Calculated properties

W<sub>6</sub>TeS<sub>3</sub> (Amm2) was studied in r²SCAN+rVV10, where its formation energy per atom equals 0.05 eV/atom.
NaMgSb (P4/nmm) was studied in DFT (r2SCAN), where its formation energy per atom equals -0.66 eV/atom.
Within DFT (r2SCAN), CuNbO<sub>3</sub> (R-3) is found to have a formation energy per atom of -2.07 eV/atom.
TiTa2Ge6 (C222) was studied in DFT (r2SCAN), where its formation energy per atom equals -0.28 eV/atom.
Within DFT (r2SCAN), ScNbAl<sub>4</sub> (F-43m) is found to have a formation energy per atom of -0.47 eV/atom.
Within DFT (r2SCAN), CaMg<sub>6</sub>Ga (Amm2) is found to have a formation energy per atom of -0.03 eV/atom.
alpha-K<sub>2</sub>CO<sub>3</sub> was studied in DFT (r2SCAN), where its formation energy per atom equals -1.90 eV/atom. As measured, K2CO3 (P21/c) has a formation enthalpy of -1151 kJ/mol (298 K).
Within DFT (r2SCAN), LaAg2Sn2 (P4/nmm) is found to have a formation energy per atom of -0.45 eV/atom.
Ir21B6Sn2 (Fm-3m) was studied in MACE-MPA-0 (machine-learned potential), where its formation energy per atom equals -0.05 eV/atom.
Within r²SCAN+SOC, Ag<sub>2</sub>HgSiSTe<sub>3</sub> (Cm) is found to have a formation energy per atom of -0.21 eV/atom.
Within DFT (r2SCAN), RuSbO4 (I4_1md, No. 109) is found to have a formation energy per atom of -1.35 eV/atom.
Within TPSS, MoPdNi<sub>2</sub>Ge<sub>2</sub> (P4mm) (remark: doubtful: it includes the strain energy of another functional's geometry) is found to have a formation energy per atom of -0.28 eV/atom.
Within DFT (r2SCAN), HfTi2N4 (Pnma) is found to have a formation energy per atom of -1.69 eV/atom.
Within r²SCAN+D4, Laves phase CsBi<sub>2</sub> is found to have a formation energy per atom of -0.34 eV/atom.
Within DFT (r2SCAN), TaV2W2Si10 (I4/mmm) is found to have a formation energy per atom of -0.36 eV/atom.
Within r²SCAN+rVV10, a statistically disordered mixed crystal of Zn<sub>0.133</sub>Pb<sub>0.867</sub>Te (Fm-3m) is found to have a formation energy per atom of -0.44 eV/atom.
SrMn2As2 (Pnma) was studied in DFT (r2SCAN), where its formation energy per atom equals -0.89 eV/atom.
MgY<sub>2</sub>CoO<sub>6</sub> (R-3) was studied in vdW-DF2 (remark: doubtful: it includes the strain energy of another functional's geometry), where its formation energy per atom equals -2.92 eV/atom.
IrNiCuAl (Pmmm) was studied in RPA@r²SCAN, where its formation energy per atom equals -0.36 eV/atom.
Cd2Mg2ZnSe5 (R3m) was studied in optB86b-vdW (remark: doubtful: it includes the strain energy of another functional's geometry), where its formation energy per atom equals -0.85 eV/atom.
Within DFT-PBEsol, Rh<sub>3</sub>In<sub>3</sub>Ga (R-3m) is found to have a formation energy per atom of -0.39 eV/atom.
HfTiW<sub>2</sub>C<sub>4</sub> (P6<sub>3</sub>mc) was studied in DFT (r2SCAN), where its formation energy per atom equals -0.58 eV/atom.
Within DFT (r2SCAN), In<sub>2</sub>SnF<sub>6</sub> (C2/m) is found to have a formation energy per atom of -2.36 eV/atom.
HfZr<sub>2</sub>N (Immm) was studied in TM (remark: doubtful: it includes the strain energy of another functional's geometry), where its formation energy per atom equals -1.00 eV/atom.